Calculated properties

Task: estimate the LDA result for a sheet of Li2PdBr6 (P-31m) (1 layer).
Answer: cleavage energy E_cl 0.10 J/m2